Calculated properties

Q: What does r2SCAN+rVV10 give for Pd$_3$S(110) deposited on MgAl$_2$O$_4$(110) (remark: this method failed a lab check: work of separation)?
A: The ideal work of separation is 1.13 J m⁻².

Task: estimate the r2SCAN+rVV10 result for ZrN(100) deposited on Ti(10$\bar{1}$0).
Answer: ideal work of separation 3.30 J m⁻², shortest nearest-neighbor distance across the interface 2.15 Å and interfacial contact potential -1.88 eV

Q: What does r2SCAN+rVV10 give for PaIr$_3$(110) deposited on NiAl(110)?
A: The ideal work of separation is 4.59 J m⁻², the shortest nearest-neighbor distance across the interface is 2.55 Å and the interfacial contact potential is -0.36 eV.

Q: What does r2SCAN+rVV10 give for K$_2$PdCl$_6$(111) deposited on BaCu$_2$O$_2$(100)?
A: The ideal work of separation is 0.861 J m⁻², the shortest nearest-neighbor distance across the interface is 2.17 Å and the dipole potential step across the interface is 2.26 eV.

Q: What does r2SCAN+rVV10 give for CuBSe$_2$(101) deposited on In$_2$S$_3$(001)?
A: The ideal work of separation is 0.50 J m⁻², the shortest nearest-neighbor distance across the interface is 2.16 Å and the dipole potential step across the interface is 0.31 eV.

Task: estimate the r2SCAN+rVV10 result for P-4m2 Si3Ge(210) [diamond structure (310)] on I4/mcm Ba3TiS5(001).
Answer: ideal work of separation 0.96 J m⁻², shortest nearest-neighbor distance across the interface 2.06 Å and dipole potential step across the interface 1.31 eV

Task: estimate the r2SCAN+rVV10 result for P42/mnm TaO2(100) on Pnma LaRhO3(110) (remark: this method failed a lab check: work of separation).
Answer: ideal work of separation 2.39 J m⁻²

Q: What does r2SCAN+rVV10 give for Ni$_3$B(010) deposited on HfSe$_2$(0001) (remark: this method failed a lab check: work of separation)?
A: The ideal work of separation is 1.53 J m⁻².

Q: What does r2SCAN+rVV10 give for hexagonal CdSe(10$\bar{1}$0) deposited on SrNiF$_6$(10$\bar{1}$0)?
A: The ideal work of separation is 0.48 J m⁻², the shortest nearest-neighbor distance across the interface is 2.34 Å and the dipole potential step across the interface is -1.50 eV.

Task: estimate the r2SCAN+rVV10 result for Fd-3m TiW(110) [bcc (110)] on F-43m ZnSe(110) (remark: this method failed a lab check: work of separation).
Answer: ideal work of separation 2.17 J m⁻²

Task: estimate the r2SCAN+rVV10 result for MgPSe$_3$(0001) deposited on MoSe$_2$(0001).
Answer: ideal work of separation 0.270 J m⁻², shortest nearest-neighbor distance across the interface 3.63 Å and dipole potential step across the interface -0.0338 eV

Q: What does r2SCAN+rVV10 give for CoAl(110) on Ta-ended Ta2N(10−11) (ε-Fe2N structure)?
A: The ideal work of separation is 4.12 J m⁻², the work of adhesion (capped at twice the metal surface energy) is 4.12 J m⁻² and the equilibrium interface separation d$_{eq}$ is 1.88 Å.

Task: estimate the r2SCAN+rVV10 result for ZnGeP$_2$(110) deposited on RbNdS$_2$(10$\bar{1}$1).
Answer: ideal work of separation 0.440 J m⁻², shortest nearest-neighbor distance across the interface 2.27 Å and dipole potential step across the interface 2.13 eV

Q: What does r2SCAN+rVV10 give for CoGa$_3$(100) deposited on PaAs(100)?
A: The ideal work of separation is 1.91 J m⁻², the shortest nearest-neighbor distance across the interface is 2.35 Å and the interfacial contact potential is 1.01 eV.

Q: What does r2SCAN+rVV10 give for MgO(100) deposited on 4H SiC(10$\bar{1}$0)?
A: The ideal work of separation is 1.04 J m⁻², the shortest nearest-neighbor distance across the interface is 1.71 Å and the dipole potential step across the interface is -1.90 eV.

Task: estimate the r2SCAN+rVV10 result for ThTe(110) deposited on CsPbF$_3$(110) (remark: this method failed a lab check: work of separation).
Answer: ideal work of separation 1.30 J m⁻²

Task: estimate the r2SCAN+rVV10 result for Ar(110) deposited on MgTe$_2$O$_5$(001).
Answer: ideal work of separation 0.137 J m⁻², shortest nearest-neighbor distance across the interface 3.36 Å and dipole potential step across the interface -0.0246 eV

Task: estimate the r2SCAN+rVV10 result for LiNbO$_2$(0001) deposited on Al$_4$C$_3$(0001).
Answer: ideal work of separation 0.69 J m⁻², shortest nearest-neighbor distance across the interface 2.31 Å and dipole potential step across the interface -0.84 eV

Q: What does r2SCAN+rVV10 give for Au(111) deposited on In$_4$Te$_3$(010) (remark: this method failed a lab check: work of separation)?
A: The ideal work of separation is 0.715 J m⁻².

Q: What does r2SCAN+rVV10 give for tetragonal PbTiO$_3$(100) deposited on tetragonal BaTiO$_3$(100)?
A: The ideal work of separation is 2.63 J m⁻², the shortest nearest-neighbor distance across the interface is 1.99 Å and the dipole potential step across the interface is 3.14 eV.

Q: What does r2SCAN+rVV10 give for Ga$_7$Te$_{10}$(01$\bar{1}$2) deposited on CdBr$_2$(0001) [4H polytype]?
A: The ideal work of separation is 0.07 J m⁻², the shortest nearest-neighbor distance across the interface is 3.28 Å and the dipole potential step across the interface is 0.54 eV.

Q: What does r2SCAN+rVV10 give for MgI$_2$(0001) deposited on CrSBr(001)?
A: The ideal work of separation is 0.188 J m⁻², the shortest nearest-neighbor distance across the interface is 3.84 Å and the dipole potential step across the interface is -0.0379 eV.

Q: What does r2SCAN+rVV10 give for WC(11$\bar{2}$0) deposited on CoSi$_2$(111)?
A: The ideal work of separation is 3.67 J m⁻², the shortest nearest-neighbor distance across the interface is 1.85 Å and the interfacial contact potential is -0.485 eV.

Q: What does r2SCAN+rVV10 give for hexagonal MoTe$_2$(0001) deposited on Rb$_2$SnCl$_6$(111)?
A: The ideal work of separation is 0.269 J m⁻², the shortest nearest-neighbor distance across the interface is 3.90 Å and the dipole potential step across the interface is 0.123 eV.